First-principles data

r2SCAN predicts that MgCr4S8 [F-43m] has a sunlight absorbed by an opaque piece of 70 %, a daylight through a 10 nm film of 58 % and a mean interband ε2 from 800 to 2500 nm of 9.2.

r2SCAN gives TiMoAs4 [Cm] a sunlight absorbed by an opaque piece of 49 %, a daylight through a 10 nm film of 18 %, a width of hyperbolic range of 0.00 eV and a mean interband ε2 from 800 to 2500 nm of 18.

r2SCAN+rVV10 gives Ba3Sn2Sb4 [C2/m] a sunlight absorbed by an opaque piece of 57 %, a daylight through a 10 nm film of 27 %, a width of hyperbolic range of 0.00 eV and a mean interband ε2 from 800 to 2500 nm of 12.

r2SCAN predicts that YPdAs [P-62m] has a sunlight absorbed by an opaque piece of 56 %, a daylight through a 10 nm film of 29 %, a width of hyperbolic range of 0.12 eV and a mean interband ε2 from 800 to 2500 nm of 10.